Formula, Symmetry, System, Functional, "Calculated smallest direct gap from G₀W₀, neglecting the electron–hole interaction [eV]"
Ca2Ge3Cl2F12, P1, gap: G0W0, G0W0@r2SCAN, 7.76
SrO2, C2/c, gap: G0W0, G0W0@r2SCAN, 6.45